Calculated properties

WMnK2O6 (Fm-3m) by r2SCAN meta-GGA -> density 6.06 g/cm³, cohesive energy 5.16 eV/atom
orthorhombic CsCuSe (#63) by DFT (PBEsol) -> density 4.33 g/cm³